First-principles data

Fe<sub>3</sub>AlO<sub>6</sub> (No. 33) | DFT (r2SCAN) | net magnetic moment: 5.0 μB/formula unit